DFT results

| Compound | Symmetry | Functional | Largest thickness-shear coupling k² [%] | Maximum e$_{31}$,f [C/m2] | Maximum thin-film energy harvesting figure of merit [GPa] |
|---|---|---|---|---|---|
| Ca$_2$AlCrO$_5$ | Ima2 | r2SCAN+U and HSE06 | 2.0 | 0.85 | 4.9 |